At the PET-OMat-S (machine-learned potential) level, ε-ZrH<sub>2</sub> shows a unit-cell volume of 54.92 Å³ and a number of formula units Z of 2.
At the MACE-MPA-0 (machine-learned potential) level, Mg2ZrRh4Ge (space group P4/mmm) shows a cell volume (Z = 1) of 122.6 Å³ and a volume per atom of 15.33 Å³.
According to r2SCAN+rVV10, Ba<sub>3</sub>In<sub>2</sub>Sn<sub>3</sub> (space group Cmcm) has a conventional cell volume of 1097 Å³ and a number of formula units Z of 4.
According to PET-OMAD-S (machine-learned potential), half-Heusler TiNiSn has a unit cell volume (12 atoms) of 202.2 Å³.